Experimental results

Measurements on I (orthorhombic, 298 K) yield a standard entropy of 7.02 k_B per atom.